First-principles data

compound  symmetry  case  theory  remark  result
Rb2Pd3Se4  Fmmm  -  r²SCAN+rVV10  -  mean electron mass 0.76 electron masses
CrNi4Cu  P4/mmm  -  DFT-r2SCAN  -  unscreened plasma energy of free electrons 3.69 eV; least unscreened plasma energy over polarisations 3.07 eV; lowest plasmon 11.39 eV; plasmonic quality −ε1/ε2 at 633 nm 0.44; sunlight absorbed by an opaque piece 32 %; daylight through a 10 nm film 20 %
WMo2CoRu  Fmm2  -  r²SCAN+rVV10  -  density of states within about 0.4 eV of the Fermi level 0.975 states/eV per atom
ScInSe3  Cmc21  (010) surface  r²SCAN+rVV10  -  surface ionization energy 6.51 eV
Sc3TaO7  C2221  -  DFT-r2SCAN  -  cohesive energy with spin-orbit coupling 7.14 eV/atom
Mg2PN3  Cmc21  N vacancy, site 8b at 0.14 0.2 0.55, in the growth that favours it most  r²SCAN with HSE06 band edges  further charges may be stable  formation energy with Fermi level in mid gap 2.54 eV
ZnCrO4  Cmcm  -  DFT-HSE06  -  calculated least direct gap 3.38 eV
Mg2Ga2Al3  Cmmm  -  DFT-r2SCAN  -  plasma frequency 8.61 eV; rms Fermi velocity 12.2 ×10⁵ m/s; resistivity times mean free path 8.51 ×10⁻¹⁶ Ω m²; lowest plasma frequency 8.21 eV; highest plasma frequency 9.16 eV; resistivity times mean free path along best axis 7.68 ×10⁻¹⁶ Ω m²